Cu2MgSiSe4 (Pmn2_1, no. 31) was studied in AMSET without the carriers' screening of phonons (r²SCAN's bands fitted to HSE06's, with spin-orbit coupling), where its share of polar phonons in the pure crystal's scattering of electrons at 600 K equals 92 %, its ratio of the best axis's peak power factor with electrons at 600 K by AMSET to the worst axis's at that doping equals 1.3, its peak power factor with electrons at 600 K by AMSET along the best axis equals 6.6 μW/(cm K²), its conductivity with 10¹⁹ electrons per cm³ at 600 K by AMSET equals 175 S/cm and its mobility with 10¹⁹ electrons per cm³ at 600 K by AMSET equals 109 cm²/(V s).

Within AMSET without the carriers' screening of phonons (r²SCAN's bands fitted to HSE06's, with spin-orbit coupling), CdGaSbS (R3m, no. 160) is found to have a share of polar phonons in the pure crystal's scattering of electrons at 600 K of 96 %, a ratio of the best axis's peak power factor with electrons at 600 K by AMSET to the worst axis's at that doping of 1.6, a peak power factor with electrons at 600 K by AMSET along the best axis of 9.7 μW/(cm K²), a conductivity with 10¹⁹ electrons per cm³ at 600 K by AMSET of 235 S/cm and a mobility with 10¹⁹ electrons per cm³ at 600 K by AMSET of 147 cm²/(V s).